DFT results

- chalcopyrite CdGeP2 (space group I-42d): r2SCAN shifted to the HSE06 gap theoretical E_onset − E_g 0.20 eV, energy at which direct absorption first reaches 10 per micrometre 2.55 eV, direct optical absorption coefficient α at λ = 589 nm 3.0 per μm, photovoltaic efficiency limit of a 0.5 μm film from direct optical transitions 23.9 %
- BaCaMgAsP (space group Cmc21), P vacancy: DD-RSH-CAM (remark: further charges may be stable) E(2+/+) - E_VBM 0.32 eV, E_CBM - E(2+/+) 1.14 eV, E(+/0) - E_VBM 1.45 eV, E_CBM - E(+/0) 0.02 eV
- CaYPd2 (space group Fm-3m): r²SCAN interband part of Im ε(ω) at a photon energy of 0.5 eV 6.5, interband part of Im ε(ω) at a photon energy of 0.75 eV 11, interband part of Im ε(ω) at a photon energy of 1 eV 28, interband part of Im ε(ω) at a photon energy of 1.25 eV 23, interband part of Im ε(ω) at a photon energy of 1.5 eV 17, interband part of Im ε(ω) at a photon energy of 2 eV 6.8
- SrPtSb (space group P6̄m2): r2SCAN+rVV10 real part of the dielectric constant at a wavelength of 633 nm -2.4, imaginary part of the dielectric function at 633 nm 6.4